Calculated properties

KTlPdBr6 [C2] | r2SCAN+rVV10 | conduction-band density-of-states effective mass 0.84 m₀ | Nc at room temperature 1.9e+19 cm⁻³ | energy distance from the lowest conduction band to the next 0.38 eV | hole effective mass mh* 6.3 m₀ | hole DOS mass mdh 10 m₀ | effective valence band density of states (300 K) 8.3e+20 cm⁻³
MgCr3(SO4)6 [R3] | r2SCAN+U | conduction-band density-of-states effective mass 4.6 m₀ | Nc at room temperature 2.4e+20 cm⁻³ | spacing of the two lowest conduction bands in the spin channel of the CBM 2.73 eV | ΔE from CBM to opposite-spin CBM 2.48 eV | hole effective mass mh* 12 m₀ | hole DOS mass mdh 8.0 m₀
Sc2V4O9 [P2/c] | r2SCAN+U | conduction-band density-of-states effective mass 10 m₀ | Nc at room temperature 8.2e+20 cm⁻³ | spacing of the two lowest conduction bands in the spin channel of the CBM 0.00 eV | hole effective mass mh* 18 m₀ | hole DOS mass mdh 9.7 m₀ | effective valence band density of states (300 K) 7.5e+20 cm⁻³
SrP2S6 [C2/c] | r2SCAN+rVV10 | conduction-band density-of-states effective mass 4.9 m₀ | Nc at room temperature 2.7e+20 cm⁻³ | energy distance from the lowest conduction band to the next 0.00 eV | hole effective mass mh* 1.4 m₀ | hole DOS mass mdh 2.5 m₀ | effective valence band density of states (300 K) 9.8e+19 cm⁻³
C18H16BrNO2 [P-1] | r2SCAN+rVV10 | conduction-band density-of-states effective mass 6.1 m₀ | Nc at room temperature 3.8e+20 cm⁻³ | energy distance from the lowest conduction band to the next 0.00 eV | hole effective mass mh* 20 m₀ | hole DOS mass mdh 11 m₀ | effective valence band density of states (300 K) 9.5e+20 cm⁻³
C6H7NO3S [Pca21] | r2SCAN+rVV10 | conduction-band density-of-states effective mass 4.5 m₀ | Nc at room temperature 2.4e+20 cm⁻³ | energy distance from the lowest conduction band to the next 0.00 eV | hole effective mass mh* 18 m₀ | hole DOS mass mdh 19 m₀ | effective valence band density of states (300 K) 2.1e+21 cm⁻³
LiCdPaS4 [Imma] | r²SCAN | conduction-band density-of-states effective mass 9.2 m₀ | Nc at room temperature 6.9e+20 cm⁻³ | energy distance from the lowest conduction band to the next 0.08 eV | hole effective mass mh* 1.4 m₀ | hole DOS mass mdh 2.3 m₀ | effective valence band density of states (300 K) 8.9e+19 cm⁻³
CsCu2AuS2 [C2/m] | r2SCAN+rVV10 | conduction-band density-of-states effective mass 0.85 m₀ | Nc at room temperature 2e+19 cm⁻³ | energy distance from the lowest conduction band to the next 1.39 eV | hole effective mass mh* 0.69 m₀ | hole DOS mass mdh 0.76 m₀ | effective valence band density of states (300 K) 1.7e+19 cm⁻³
Tl2Pb2Se3 [C2/m] | r2SCAN+rVV10 | conduction-band density-of-states effective mass 0.36 m₀ | Nc at room temperature 5.3e+18 cm⁻³ | energy distance from the lowest conduction band to the next 1.22 eV | hole effective mass mh* 0.23 m₀ | hole DOS mass mdh 0.22 m₀ | effective valence band density of states (300 K) 2.6e+18 cm⁻³
Li3YSe3 [R-3] | r²SCAN | conduction-band density-of-states effective mass 3.9 m₀ | Nc at room temperature 1.9e+20 cm⁻³ | energy distance from the lowest conduction band to the next 0.13 eV | hole effective mass mh* 0.72 m₀ | hole DOS mass mdh 0.98 m₀ | effective valence band density of states (300 K) 2.4e+19 cm⁻³
BaN2Br2 [P-3m1] | r2SCAN+rVV10 | conduction-band density-of-states effective mass 4.6 m₀ | Nc at room temperature 2.5e+20 cm⁻³ | energy distance from the lowest conduction band to the next 0.00 eV | hole effective mass mh* 8.8 m₀ | hole DOS mass mdh 12 m₀ | effective valence band density of states (300 K) 1.1e+21 cm⁻³
Zn-kapellasite (Cu3Zn(OH)6Cl2) | r2SCAN+rVV10 | conduction-band density-of-states effective mass 6.2 m₀ | Nc at room temperature 3.8e+20 cm⁻³ | spacing of the two lowest conduction bands in the spin channel of the CBM 0.21 eV | ΔE from CBM to opposite-spin CBM 2.01 eV | hole effective mass mh* 2.5 m₀ | hole DOS mass mdh 2.7 m₀
FeVO4·H2O [P-1] | r2SCAN+U | conduction-band density-of-states effective mass 14 m₀ | Nc at room temperature 1.3e+21 cm⁻³ | spacing of the two lowest conduction bands in the spin channel of the CBM 0.01 eV | hole effective mass mh* 6.1 m₀ | hole DOS mass mdh 5.7 m₀ | effective valence band density of states (300 K) 3.5e+20 cm⁻³
Rb3Mg2SnBr9 [P-3m1] | r2SCAN+rVV10 | conduction-band density-of-states effective mass 0.34 m₀ | Nc at room temperature 5e+18 cm⁻³ | energy distance from the lowest conduction band to the next 0.78 eV | hole effective mass mh* 1.6 m₀ | hole DOS mass mdh 3.6 m₀ | effective valence band density of states (300 K) 1.7e+20 cm⁻³
Sr2Sb [P4/nmm] | r2SCAN+rVV10 | conduction-band density-of-states effective mass 1.0 m₀ | Nc at room temperature 2.7e+19 cm⁻³ | spacing of the two lowest conduction bands in the spin channel of the CBM 0.00 eV | hole effective mass mh* 0.80 m₀ | hole DOS mass mdh 2.1 m₀ | effective valence band density of states (300 K) 7.4e+19 cm⁻³
Ra2SeS [R-3m] | r2SCAN+rVV10 | conduction-band density-of-states effective mass 1.1 m₀ | Nc at room temperature 2.8e+19 cm⁻³ | energy distance from the lowest conduction band to the next 2.63 eV | hole effective mass mh* 1.1 m₀ | hole DOS mass mdh 3.6 m₀ | effective valence band density of states (300 K) 1.7e+20 cm⁻³
KNa2ZrF8 [P2/m] | r²SCAN | conduction-band density-of-states effective mass 21 m₀ | Nc at room temperature 2.5e+21 cm⁻³ | hole effective mass mh* 31 m₀ | hole DOS mass mdh 22 m₀ | effective valence band density of states (300 K) 2.6e+21 cm⁻³ | valence-band separation Ev1 − Ev2 within the VBM spin channel 0.00 eV
Na4Ni5O10 [P-1] | r2SCAN+U | conduction-band density-of-states effective mass 9.7 m₀ | Nc at room temperature 7.6e+20 cm⁻³ | spacing of the two lowest conduction bands in the spin channel of the CBM 0.03 eV | hole effective mass mh* 8.0 m₀ | hole DOS mass mdh 12 m₀ | effective valence band density of states (300 K) 1.1e+21 cm⁻³
AgBi2SbS6 [R3] | r2SCAN+rVV10 | conduction-band density-of-states effective mass 2.7 m₀ | Nc at room temperature 1.1e+20 cm⁻³ | energy distance from the lowest conduction band to the next 1.27 eV | hole effective mass mh* 1.0 m₀ | hole DOS mass mdh 4.0 m₀ | effective valence band density of states (300 K) 2e+20 cm⁻³
Rb2K2HgP2 [R-3m] | r2SCAN+rVV10 | conduction-band density-of-states effective mass 0.32 m₀ | Nc at room temperature 4.5e+18 cm⁻³ | energy distance from the lowest conduction band to the next 1.57 eV | hole effective mass mh* 2.5 m₀ | hole DOS mass mdh 5.3 m₀ | effective valence band density of states (300 K) 3.1e+20 cm⁻³
CsHg2VCl8 [P-1] | r2SCAN+rVV10 | conduction-band density-of-states effective mass 19 m₀ | Nc at room temperature 2e+21 cm⁻³ | spacing of the two lowest conduction bands in the spin channel of the CBM 0.81 eV | hole effective mass mh* 24 m₀ | hole DOS mass mdh 8.9 m₀ | effective valence band density of states (300 K) 6.6e+20 cm⁻³
LaInGeSe4 [P21] | r2SCAN+rVV10 | conduction-band density-of-states effective mass 0.60 m₀ | Nc at room temperature 1.2e+19 cm⁻³ | energy distance from the lowest conduction band to the next 0.51 eV | hole effective mass mh* 0.79 m₀ | hole DOS mass mdh 2.1 m₀ | effective valence band density of states (300 K) 7.6e+19 cm⁻³
Sr2ZnGe2O7 [P-421m] | r²SCAN | conduction-band density-of-states effective mass 0.40 m₀ | Nc at room temperature 6.4e+18 cm⁻³ | energy distance from the lowest conduction band to the next 2.09 eV | hole effective mass mh* 7.5 m₀ | hole DOS mass mdh 7.9 m₀ | effective valence band density of states (300 K) 5.5e+20 cm⁻³
KBa2ReN4 [P21] | r²SCAN | conduction-band density-of-states effective mass 1.5 m₀ | Nc at room temperature 4.7e+19 cm⁻³ | energy distance from the lowest conduction band to the next 0.16 eV | hole effective mass mh* 5.2 m₀ | hole DOS mass mdh 9.3 m₀ | effective valence band density of states (300 K) 7.1e+20 cm⁻³